Calculated properties

Ga₃La₃Ru₂ (space group C2/m) | PBEsol | energy of formation -0.49 eV per atom
α-Cl₆W | PBE0 | energy of formation -0.89 eV per atom [measured: formation enthalpy = -593.7 kJ/mol (298.15 K)]
La2Au2Zn (space group P4/mbm) | r²SCAN | energy of formation -0.71 eV per atom
Cr₅Pb (space group Cmmm) | LDA (remark: doubtful: it includes the strain energy of another functional's geometry) | energy of formation 0.55 eV per atom